MoS<sub>7</sub>SeW<sub>3</sub> in P3m1, no. 156
functional: GFN1-xTB (tight binding)
conventional cell volume: 207.8 Å³
number of formula units Z: 1
volume per atom: 17.31 Å³